UO2(H2AsO4)2·H2O (C2/c) / r2SCAN+rVV10 / K_0 36 GPa
Cs2NbVS4 (P-6m2) / GGA-PBEsol / K_0 74 GPa
Ir-Cu compound IrCu7 (P4/mmm) / PET-OMat-S (machine-learned potential) / K_0 161 GPa
CaFe2O3 (calcium iron oxide) (Pmmn) / r2SCAN+U / K_0 116 GPa
Mg6ZnAlSbTe7 (Pm) / r2SCAN+rVV10 / K_0 42 GPa
rutile GeO2 (P42/mnm) / GGA-PBEsol / K_0 230 GPa [measured: bulk modulus 257.6 GPa (rutile, ultrasonics)]
C14H18 (P21/c) / r2SCAN+rVV10 / K_0 12 GPa
Ba3Mo2O8 (C2/c) / r²SCAN / K_0 61 GPa
Ag2HgSiS4 (I-42m) / r²SCAN / K_0 63 GPa
SrHfO3 (Pnma) / r2SCAN+rVV10 / K_0 171 GPa
ordered In0.5Ga0.25Al0.25Sb0.25As0.5P0.25 (Cm) / SevenNet-l3i5 (machine-learned potential) / K_0 52 GPa
Ca-Ag-Bi compound CaAg2Bi2 (Cmcm) / r2SCAN+rVV10 / K_0 49 GPa
Ba-Ag-Sn compound BaAg2Sn3 (P6/mmm) / r²SCAN / K_0 52 GPa
Al10Si2O19 (Pm) / r²SCAN / K_0 125 GPa [measured: Al5SiO9.5 (alloy, mullite, Pbam): bulk modulus 169.4 GPa (single crystal, 298 K, derived from single-crystal elastic constants, Brillouin spectroscopy)]
LiHo3Se4 (lithium holmium selenide) (I4/mmm) / r²SCAN / K_0 76 GPa
Ba3InRuIrO9 (P63mc) / r²SCAN / K_0 128 GPa
Hf-Ru-Bi compound HfRuBi (F-43m) / r²SCAN / K_0 139 GPa
Mg-Ag-Bi compound MgAg4Bi (F-43m) / r²SCAN / K_0 78 GPa
Ti2Fe2GaC3 (titanium iron gallium carbide) (P63/mmc) / GGA-PBEsol / K_0 225 GPa
Y3Mg2AgAu3 (Amm2) / r²SCAN / K_0 83 GPa
Sr-Mg-Sn compound SrMgSn3 (I-4m2) / GGA-PBEsol / K_0 40 GPa
BaTiN2 (barium titanium nitride) (Pbca) / r2SCAN+rVV10 / K_0 96 GPa
Sr-Ag-Zn-Al compound Sr2Ag4Zn3Al (P-4m2) / r²SCAN / K_0 60 GPa
Mg2Zn3S2Te3 (Imm2) / GGA-PBEsol / K_0 50 GPa
Ba3LaScS6 (barium lanthanum scandium sulfide) (R-3c) / r2SCAN+rVV10 / K_0 54 GPa
Hf2ZrS6 (hafnium zirconium sulfide) (C2/m) / r2SCAN+rVV10 / K_0 37 GPa
KPt2Se3 (potassium platinum selenide) (R-3m) / r2SCAN+rVV10 / K_0 35 GPa
Sc-Ti-Sn compound ScTiSn (I4/mmm) / r²SCAN / K_0 85 GPa
ZnAlBiTe (R3m) / PET-OMat-S (machine-learned potential) / K_0 40 GPa
Y6PtSb2 (yttrium platinum antimonide) (P-62m) / r2SCAN+rVV10 / K_0 70 GPa
PbCu2O3 (lead copper oxide) (C2/c) / r2SCAN+U / K_0 90 GPa
ScCrV2O6 (scandium chromium vanadium oxide) (P1) / r2SCAN+U / K_0 213 GPa